DFT results

At the r2SCAN meta-GGA level, Ta$_4$Ba$_3$Ra$_2$O$_{15}$ (P$\bar{3}$m1) shows a ΔE$_f$ of -3.29 eV atom⁻¹.
At the HSE06 hybrid DFT level, Al$_8$Pt$_6$Si (R$\bar{3}$) shows an electronic density of states near the Fermi level (within about 0.4 eV) of 0.147 states/eV per atom.